Computed values

tetragonal LaV2Si2C (space group P4/mmm), germanium at the silicon position, sublattice concentration 1/8 by r2SCAN meta-GGA → mean density of states in a window of roughly ±0.4 eV centred on EF 0.615 states/eV per atom
Nb2Co3Ga (space group P63/mmc) by PBEsol+DMFT at 600 K with a fixed double counting, paramagnetic → band gap of the paramagnetic state from DMFT 0.0 eV, DFT+DMFT mass enhancement factor 1.46, DMFT-calculated electronic heat capacity coefficient per f.u. 33.6 mJ/(mol K²), maximum DMFT instantaneous local moment √⟨m_z²⟩ 1.76 Bohr magnetons, largest screened local moment along one axis from paramagnetic DMFT 0.42 Bohr magnetons
tetragonal Ni2W(CN)8 (space group I4/mcm) by r2SCAN+SOC (remark: The undoped crystal's own electrons and holes change the coefficient by 10 μV/K or more up to 10¹⁸ per cm³ at 900 K, and the second set's often at heavier doping and lower temperature too. Those values hang on the gap, and on giving electrons and holes the same relaxation time. r2SCAN usually makes a gap too narrow) → intrinsic a-axis conductivity per unit relaxation time (σa/τ) at T = 600 K 3.8e-05 ×10¹⁸ per Ω m s, intrinsic a-axis conductivity per unit relaxation time (σa/τ) at T = 900 K 0.0023 ×10¹⁸ per Ω m s, relaxation-time-normalized electrical conductivity of the undoped crystal parallel to the c axis at 600 K 7.3e-05 ×10¹⁸ per Ω m s
rock-salt ScSe (space group Fm-3m) by GW (G0W0@PBEsol) → mean density of states in a window of roughly ±0.2 eV centred on EF 0.565 states/eV per atom, Fermi velocity averaged over the Fermi surface 7.203 10⁵ m/s
monoclinic LaCoF7 (space group P21/c) by r2SCAN+U → hole effective mass at 5° from the normal to the ab plane 14 m_e, effective mass of holes at 5° to the a-axis 23 m_e, effective hole mass parallel to b 31 m_e
monoclinic K3NpSb2Te6 (space group C2/m) by r2SCAN+rVV10 → total magnetic moment per atom 0.00 μ_B/atom
Ba4Mg3H14 (space group P-62m) by r2SCAN meta-GGA → E_above_hull 61 meV/atom, atomization energy per atom 2.66 eV per atom, density 3.35 g/cc
PbSnH2Cl8 (space group C2/m) by r2SCAN+rVV10 → effective hole mass along the crystallographic c axis 0.55 m_e, effective hole mass parallel to b 4.1 m_e, effective hole mass mh along the reciprocal axis a* 30 m_e
orthorhombic YRuB2 (space group Pnma), (101) slab, YRu-terminated, with Y beneath by r2SCAN meta-GGA → WF 2.43 eV
YInF6 (space group Fm-3m), F vacancy, in the growth that favours it most by r2SCAN with HSE06 band edges → formation energy at the VBM for charge state +1 -3.88 eV, formation energy at the VBM for charge state 0 2.00 eV, formation energy at the VBM for charge state -1 8.30 eV
NaLiCuOF2 (space group Amm2) by r2SCAN meta-GGA (remark: the magnetic order is undecided) → total magnetic moment per atom 0.01 μ_B/atom
orthorhombic Cu2GeS3 (space group Imm2), vacant sulfur site, Wyckoff 4d, x = 0, y = 0.17, z = 0.26, most favourable chemical potentials for this defect by r2SCAN with HSE06 band edges (remark: further charges may be stable) → midgap formation energy 1.10 eV
trigonal HgZn3S3Te (space group P3m1) by PET-OMAD-S+D3(BJ) (machine-learned potential) → C44 12.96 GPa, Poisson's ratio (Hill) 0.377, vL (polycrystal) 3.891 km/s, isotropic aggregate VS 1.728 km/s, elastic-constant Debye temperature TD 208.5 K
orthorhombic La4AsTe3 (space group Cmmm) by r2SCAN+rVV10 → DOS at the Fermi level 0.51 per eV per atom
C7H4FeN3O2S2 (space group P-1) by r2SCAN+rVV10 → effective mass of holes at 11° to the c-axis 15 m_e, hole mass 13° off [1−10] 23 m_e, hole mass 26° off [110] 45 m_e
WBi2 (space group I4/mcm) by DFT (PBEsol) → E_form 0.58 eV per atom